DFT results

compound	symmetry	case	experiment	theory	remark	result
InSbSe₃	Cmc2₁, no. 36	-	-	rVV10	-	lowest optical phonon at the zone centre (negative if imaginary) 27.13 cm⁻¹
Sr2Zr2Sb2OF2	I4/mmm	-	-	r²SCAN	-	states at Fermi level with spin-orbit coupling 0.11 per eV per atom
PtIn2I8	C2/m	-	-	r²SCAN+rVV10	-	nearest neighbours (Pt–I) 2.63 Å; nearest neighbours (In–I) 2.66 Å
intermetallic Ta₄Nb₂MoW₅	I4mm, no. 107	-	-	PET-OMat-S (machine-learned potential)	-	volume 17.1 Å³ per atom
rock-salt ZrC	Fm-3m, no. 225	-	bulk modulus 223 GPa (cubic, 293 K, polycrystal average from single-crystal data)	r²SCAN+rVV10	-	bulk modulus 234 GPa
orthorhombic ErVO₃	-	-	-	r²SCAN+U shifted to the HSE06 gap	-	refractive index at long wavelengths 2.12; electronic permittivity 4.50; refractive index at 589 nm 2.18
intermetallic Au₄Al	P2₁3, no. 198	-	-	r²SCAN	-	absorption of a small sphere in water (400 to 700 nm) 16 μm²/μm³; absorption of a small sphere in water (700 to 1350 nm) 3.1 μm²/μm³
magnesium titanium fluoride MgTiF₆	R-3, no. 148	(11-20) surface plane, terminated by half a plane of F, with half a plane of F and F beneath, from the bulk band edges	-	HSE	-	surface ionization energy 11.91 eV
V6Cr5Co	Immm	-	-	r²SCAN + spin-orbit coupling	-	orbital moments (spins along b, Co) 0.046 μB; orbital moments (spins along c, Co) 0.048 μB
Ag₂GaBSe₄(101) surface	I-4, no. 82	Se-terminated, with B beneath, from the bulk band edges	-	HSE	-	surface ionization energy 6.18 eV
titanium chloride TiCl₂	Fmm2, no. 42	-	-	r²SCAN+D3(BJ)	doubtful	hole mass (harmonic mean over directions) 0.882 m_e
Ca2ThSi8O20	I422	P on Si's site	-	HSE	-	transition level above valence band (+1/-1) 5.14 eV; transition level below conduction band (+1/-1) 1.65 eV